BaAlH$_{5}$ (space group Pna2$_{1}$, No. 33) / r²SCAN / calculated nonpolar reference bandgap: 3.00 eV
4H-tin(IV) sulfide (space group P6$_{3}$mc, No. 186) / r²SCAN+rVV10 / calculated nonpolar reference bandgap: 1.37 eV